Calculated properties

According to DFT-PBEsol, cubic TaCsO3 has a conventional cell volume of 68.55 Å³ and a number of atoms in the cell of 5.